First-principles data

crystal	space group	theory	lowest optical phonon at the zone centre (negative if imaginary) [cm⁻¹]	mean linear thermal expansion coefficient at 300 K [10⁻⁶/K]	mean Grüneisen parameter at 300 K	heat capacity at constant pressure at 300 K [J/(mol K)]	entropy at 298.15 K [J/(mol K)]
Cu2P	Fm-3m	GGA-PBEsol	158.4	14.27	2.039	71.67	95.04